InRu<sub>4</sub>Ti (F-43m) | HISS | volume of the unit cell 364.1 Å³ | number of atoms in the cell 24
BiHgAs (R3m) | DFT (PBEsol) | volume of the unit cell (hexagonal axes) 242.3 Å³ | number of formula units Z 3
Bi<sub>2</sub>Ca<sub>3</sub>Se<sub>6</sub> (R-3m) | rVV10 | volume of the unit cell (hexagonal axes, Z = 3) 929.7 Å³ | volume per atom 28.17 Å³
alpha-nitrogen (Pa-3) | DFT-LDA | volume of the unit cell (8 atoms) 120.4 Å³
AlZrC<sub>2</sub> (P4/mmm) | MACE-MPA-0 (machine-learned potential) | volume of the unit cell (Z = 1) 47.71 Å³
ordered Si<sub>0.5</sub>Ge<sub>0.5</sub> (Pmma) | PET-MAD-S 1.6 (machine-learned potential) | volume of the unit cell 85.56 Å³ | number of atoms in the cell 4 | volume per atom 21.39 Å³
Sr2RhPd3Ge4 (P-4m2) | r2SCAN meta-GGA | volume of the unit cell (10 atoms) 196.3 Å³
Ru<sub>2</sub>NbTa (P4/mmm) | r2SCAN meta-GGA | volume of the unit cell 63.44 Å³ | number of formula units Z 1
RuTaAs (F-43m) | DFT (PBEsol) | volume of the unit cell (Z = 4) 206.1 Å³
Ca2BiNbO6 (Pmm2) | rVV10 | volume of the unit cell 168.3 Å³ | number of formula units Z 1
GaInPt<sub>5</sub> (P4/mmm) | AM05 | volume of the unit cell 112.4 Å³ | number of atoms in the cell 7
WRh3Al2 (P4/mmm) | DFT (PBEsol) | volume of the unit cell (6 atoms) 81.17 Å³
Hf<sub>4</sub>S<sub>7</sub>Se (R3m) | PET-OMAD-S (machine-learned potential) | volume of the unit cell (hexagonal axes) 805.7 Å³ | number of formula units Z 3 | volume per atom 22.38 Å³
Pb3SeTe2 (P-3m1) | r2SCAN meta-GGA | volume of the unit cell 197.9 Å³ | number of formula units Z 1
ZnYPO (R-3m) | DFT (PBEsol) | volume of the unit cell (hexagonal axes) 384.6 Å³ | number of atoms in the cell 24
V2MoRh (P4/mmm) | DFT (PBEsol) | volume of the unit cell 54.45 Å³ | number of formula units Z 1 | volume per atom 13.61 Å³
NaCl-type silver iodide | r2SCAN+rVV10 | volume of the unit cell 223.5 Å³ | number of formula units Z 4 | volume per atom 27.94 Å³
Ca4Pu3ZrN8 (R-3m) | r2SCAN meta-GGA | volume of the unit cell (hexagonal axes, 48 atoms) 701.3 Å³
Li<sub>2</sub>SbVO<sub>6</sub> (R-3) | DFT (PBEsol) | volume of the unit cell (hexagonal axes) 293.2 Å³ | number of atoms in the cell 30 | volume per atom 9.774 Å³
Ba2BiMgO6 (Fm-3m) | r2SCAN meta-GGA | volume of the unit cell (Z = 4) 581.2 Å³
V<sub>3</sub>Sr<sub>5</sub>O<sub>13</sub> (P6<sub>3</sub>/m) | r2SCAN+rVV10 | volume of the unit cell (Z = 2) 642.6 Å³
ordered RbI<sub>0.5</sub>Br<sub>0.375</sub>Cl<sub>0.125</sub> (R-3m) | r2SCAN+rVV10 | volume of the unit cell (hexagonal axes) 2088 Å³ | number of atoms in the cell 48
B2 LaMg (Pm-3m) | r2SCAN meta-GGA | volume of the unit cell 62.90 Å³ | number of formula units Z 1
Pb<sub>3</sub>MgAg<sub>4</sub>Pt<sub>4</sub> (Pmm2) | EAM (force field) (remark: doubtful: it relaxed to a cell whose proportions differ from the given one's by over 8%) | volume of the unit cell 234.4 Å³ | number of formula units Z 1
In<sub>2</sub>Al<sub>4</sub>P<sub>3</sub>Bi<sub>3</sub> (P3m1) | DFT (PBEsol) | volume of the unit cell (Z = 1) 328.3 Å³ | volume per atom 27.36 Å³
MgIn2AlSn2 (Ibam) | r2SCAN meta-GGA | volume of the unit cell (24 atoms) 602.2 Å³
Be<sub>3</sub>Hg<sub>2</sub>Se<sub>3</sub>Te<sub>2</sub> (Cm) | DFT (PBEsol) | volume of the unit cell (Z = 2) 463.0 Å³ | volume per atom 23.15 Å³
antifluorite Na2Se (Fm-3m) | AM05 | volume of the unit cell (Z = 4) 320.5 Å³
C<sub>16</sub>H<sub>14</sub>N<sub>2</sub>O<sub>10</sub> (P-1) | r2SCAN+rVV10 | volume of the unit cell (Z = 1) 387.7 Å³
AlGaI<sub>4</sub> (I-4) | r2SCAN+rVV10 | volume of the unit cell 493.1 Å³ | number of formula units Z 2 | volume per atom 41.09 Å³
cadmium telluride (CdTe) | PBE+D3(BJ) | volume of the unit cell 277.0 Å³ | number of atoms in the cell 8 | volume per atom 34.62 Å³
CaB6 (Pm-3m) | DFT (PBEsol) | volume of the unit cell (7 atoms) 70.43 Å³